N2H8NaAlF6 in Fm-3m, conduction electrons by r2SCAN + spin-orbit coupling => Seebeck coefficient at 300 K (doping 1e+18 per cm³) -413 μV/K, Seebeck coefficient at 300 K (doping 1e+19 per cm³) -221 μV/K, Seebeck coefficient at 300 K (doping 1e+20 per cm³) -72 μV/K
Al3Co2Ru in P4/mmm, (110) face, 8.2 Å slab by HSE12 (remark: doubtful: it includes the strain energy of another functional's geometry) => surface energy 2.56 J/m2